Calculated properties

DFT (PBE) run on BaSrHfTiO6 in Pmmm finished: conventional cell volume (10 atoms) = 135.9 Å³
DFT-LDA run on hexagonal La2O3 in P-3m1 finished: conventional cell volume = 77.76 Å³, number of atoms in the cell = 5, volume per atom = 15.55 Å³